{"compound": "tetragonal ZnNiN", "space_group": "P4/mmm, tetragonal", "method": "r2SCAN", "volume of the conventional unit cell [Å³]": 32.88, "number of atoms in the cell": 3, "volume per atom [Å³]": 10.96}
{"compound": "BaCdAsH", "space_group": "P4/nmm", "method": "r2SCAN", "volume of the unit cell [Å³]": 186.7, "number of formula units Z": 2, "volume per atom [Å³]": 23.34}
{"compound": "tetragonal ordered Sn₀.₂₅Si₀.₇₅O₂", "space_group": "P-4, tetragonal", "method": "PBE", "conventional cell volume (12 atoms) [Å³]": 200.3}
{"compound": "rhombohedral ScCl₃", "space_group": "R-3, rhombohedral", "method": "PBE", "unit cell volume (hexagonal axes, 24 atoms) [Å³]": 744.0}
{"compound": "tetragonal Ba₂SrIn", "space_group": "P4mm, tetragonal", "method": "HSE06", "unit cell volume (4 atoms) [Å³]": 201.6}
{"compound": "monoclinic AuCrTe₄", "space_group": "P2/m, monoclinic", "method": "r2SCAN", "conventional cell volume (6 atoms) [Å³]": 172.3}
{"compound": "zinc-blende InAs", "method": "PBEsol", "volume of the unit cell (Z = 4) [Å³]": 225.7}
{"compound": "H2SiO", "space_group": "P21/m", "method": "r2SCAN", "volume of the unit cell [Å³]": 331.9, "number of formula units Z": 6, "volume per atom [Å³]": 13.83}
{"compound": "trigonal B₂NSb", "space_group": "P3m1, trigonal", "method": "PBE", "unit-cell volume [Å³]": 48.69, "number of atoms in the cell": 4}
{"compound": "CdZnGe2O6", "space_group": "R3", "method": "r2SCAN", "unit cell volume (hexagonal axes) [Å³]": 320.2, "number of formula units Z": 3, "volume per atom [Å³]": 10.67}
{"compound": "tetragonal Cs₂Au₂Sn", "space_group": "I4/mmm, tetragonal", "method": "r2SCAN", "volume of the unit cell (10 atoms) [Å³]": 382.2, "volume per atom [Å³]": 38.22}
{"compound": "orthorhombic CrMnTe₂", "space_group": "Imm2, orthorhombic", "method": "PBE", "unit cell volume (16 atoms) [Å³]": 368.9}